PET-MAD-S 1.6 (machine-learned potential) run on Cu₂CdSiSeTe₃ (Cm), -3% [100] uniaxial strain, lateral dimensions fixed finished: lowest zone-center optical phonon frequency (negative if imaginary) = 40.38 1/cm